{"compound": "AgFSSr", "space_group": "P4/nmm", "method": "r2SCAN", "electron Frohlich coupling": 2.45, "electron polaron binding [meV]": 67, "electron polaron mass [m_e]": 0.62, "hole Frohlich coupling": 4.95, "hole polaron binding [meV]": 146, "mean longitudinal polar phonon [meV]": 26}
{"compound": "Ca6Cl3NP2", "space_group": "C2/m", "method": "r2SCAN", "energy above hull [meV/atom]": 40, "cohesive energy [eV/atom]": 4.20, "density [g/cm³]": 2.50}
{"compound": "Au2SrZn", "space_group": "R-3m", "method": "r2SCAN", "mean Bader basin volume (Sr) [Å³]": 19.8, "mean Bader basin volume (Au) [Å³]": 28.7, "mean Bader basin volume (Zn) [Å³]": 16.4}
{"compound": "LaPdPtSi2", "space_group": "P4/nmm", "method": "r2SCAN", "elastic constant (C11) [GPa]": 234, "elastic constant (C12) [GPa]": 76.4, "elastic constant (C13) [GPa]": 115, "elastic constant (C33) [GPa]": 207, "elastic constant (C44) [GPa]": 74.5, "elastic constant (C66) [GPa]": 42.7}
{"compound": "Sb4Se3Te3", "space_group": "Immm", "system": "(010) face, 12.1 Å thick film", "method": "HISS", "work function [eV]": 4.36}
{"compound": "FePd6Sn", "space_group": "P4/mmm", "method": "r2SCAN", "resistivity times mean free path along worst axis [×10⁻¹⁶ Ω m²]": 21.8}
{"compound": "Ba3S7V2", "space_group": "P63", "method": "r2SCAN+rVV10", "remark": "without LO-TO splitting", "highest zone-center phonon [cm-1]": 500}
{"compound": "Fe2K4O5", "space_group": "P21/c", "system": "300 K", "method": "r2SCAN+U", "lattice thermal conductivity [W/(m K)]": 1.9, "isotopically pure lattice thermal conductivity [W/(m K)]": 1.9, "lattice thermal conductivity in 100 nm grains [W/(m K)]": 1.6, "lattice thermal diffusivity [mm²/s]": 0.91, "isochoric heat capacity [MJ/(m³ K)]": 2.11, "heat capacity weighted anharmonic linewidth percent of frequency": 3.4}
{"compound": "La2ScRh3Ge4", "space_group": "P-4m2", "method": "r2SCAN", "volume [Å³/atom]": 19.8}
{"compound": "Sn7S3Se4", "space_group": "R3m", "system": "on the lattice of Pb7S3Se4", "method": "PBEsol", "mean distance from the Sn site to its 6 nearest neighbours [Å]": 3.008}
{"compound": "B2Ba2O6V", "space_group": "C2/m", "method": "r2SCAN+U shifted to the HSE06 gap", "refractive index at 589 nm (nearly perpendicular to the ab plane)": 1.81, "refractive index at 589 nm (along b)": 1.89, "refractive index at 589 nm (at 7° from a)": 1.92}
{"compound": "cordierite (Al4Mg2O18Si5)", "system": "antisite Al on the Si sublattice, Wyckoff position 4a (0, 0, 0.25)", "method": "DD-RSH-CAM", "remark": "further charges may be stable", "transition level above valence band (0/-1) [eV]": 3.60, "transition level below conduction band (0/-1) [eV]": 6.29}